Computed values

HSE06 hybrid DFT predicts that Cs₃AuC₄ (Pmmm, No. 47) has a net magnetic moment of 0.00 μB per formula unit.
r2SCAN meta-GGA gives MnGeTe₂ (R3̄m, No. 166) a magnetic moment per formula unit of 0.00 μB.
HSEsol gives olivine Mg₂SiO₄ a total magnetic moment per formula unit of 0.00 μB.
WC predicts that FeNi (Pmma) has a total magnetic moment per formula unit of 3.22 μB.
r2SCAN meta-GGA gives Mn9Si2Ge (P-3m1) (remark: another spin order may be lower) a magnetic moment of 26.70 μB per formula unit.
r2SCAN meta-GGA gives CaAl₂S₄ (Pnma, No. 62) a magnetic moment per formula unit of 0.00 μB.
r2SCAN+rVV10 gives Hg₂Ti₂O(PO₄)₂ (I4/m, No. 87) a total magnetic moment of 0.00 μB/formula unit.
r2SCAN meta-GGA predicts that NaTeOF5 (P1) has a magnetic moment per formula unit of 0.00 μB.
r2SCAN+rVV10 predicts that Sb₂Se (P3̄m1, No. 164) has a magnetic moment of 0.00 μB/formula unit.
r2SCANh gives V₂RuOs₂Te (I4/mmm, No. 139) a total spin moment of 0.00 μB/formula unit.
HSE06 hybrid DFT predicts that Mg₄VO₅ (I4/m, No. 87) has a net magnetic moment of 0.00 μB per formula unit.
r2SCAN+rVV10 predicts that GdAg₈Hg₁₆B₇Se₃₂ (P4̄, No. 81) (remark: the magnetic order is undecided) has a total magnetic moment per formula unit of 7.00 μB.